DFT results

Compound & Symmetry & Functional & Result \\
\hline
monoclinic CsV₂Cl₈ & C2/m & r2SCAN+U+rVV10 & nearest-neighbour V–Cl distance 2.18 Å; nearest-neighbour Cs–Cl distance 3.49 Å \\
monoclinic Sr₂Ag₃In & Cm & BLYP & theoretical energy gap 0.00 eV \\
Ce2Ir3Si5 & Ibam & r2SCAN meta-GGA & volume 17.0 Å³/atom \\
Nb2Pt9Zn & P4/mmm & r2SCAN meta-GGA & electronic DOS at the Fermi energy 0.21 per eV per atom \\